Computed values

compound; space group; method; volume-normalised absorption cross-section of a small spherical particle in water over 400–700 nm [μm²/μm³]; volume-normalised absorption cross-section of a small spherical particle in water over 700–1350 nm [μm²/μm³]
Sn₄Pd₄Sc₃; Immm; r2SCAN meta-GGA; 16; 5.1